When rhombohedral sodium samarium dysprosium sulfide Na4SmDy3S8 (space group R-3m, rhombohedral) is calculated with DFT-r2SCAN, the distance to the next valence band is 0.00 eV. We ran r2SCAN with HSE06 band edges on Ce on Zn's site in wurtzite ZnO (space group P63mc) (remark: further charges may be stable) and found that its emission width at 300 K (hole capture at charge +1) is 0.42 eV. We ran r2SCAN+rVV10 on monoclinic rubidium lead cerium selenide Rb2PbCeSe4 (space group P2/m, monoclinic) and found that its electrons per atom (filled shells, Rb 4p) is 6.0, its band centre from the valence band top (filled shells, Rb 4p) is -10.78 eV, its electrons per atom (filled shells, Pb 6s) is 1.9, its band centre from the valence band top (filled shells, Pb 6s) is -6.67 eV, its electrons per atom (filled shells, Pb 6p) is 1.6 and its electrons per atom (filled shells, Ce 5d) is 2.1. When orthorhombic cadmium beryllium selenide CdBe2Se3 (space group Cmc21, orthorhombic) is calculated with a search for surface states (r2SCAN) (remark: may differ on a face or cut of like energy), the calculated part of the gap that surface states fill is 0.00 eV, the calculated reach of filled surface states into the gap is 0.00 eV and the calculated reach of empty surface states into the gap is 0.00 eV. We ran DFT-r2SCAN on tetragonal intermetallic PrCoIn5 (space group P4/mmm, tetragonal) (remark: metallic, and in good metals electrons carry most of the heat) and found that its bulk over shear modulus is 1.67, its longitudinal sound speed is 3.91 km/s, its transverse sound speed is 2.26 km/s, its mean sound speed is 2.50 km/s, its Debye temperature is 262 K and its minimum lattice thermal conductivity is 0.58 W/(m K). We ran rVV10 on monoclinic Sb4Se4Br3Cl (space group Cm, monoclinic) and found that its lowest optical phonon at the zone centre (negative if imaginary) is 23.63 cm⁻¹. We ran DFT-r2SCAN on La2Mg5Zn12 (space group R-3m) and found that its unscreened plasma energy of free electrons is 3.71 eV, its least unscreened plasma energy over polarisations is 3.57 eV, its lowest plasmon is 11.93 eV, its plasmonic quality −ε1/ε2 at 633 nm is 0.43, its sunlight absorbed by an opaque piece is 31 % and its daylight through a 10 nm film is 16 %. We ran DFT-r2SCAN on monoclinic intermetallic CuZn6Al2 (space group C2/m, monoclinic) and found that its colour CIELAB (L*) is 90, its colour CIELAB (a*) is -2, its colour CIELAB (b*) is -1 and its colour CIELAB (C*) is 2.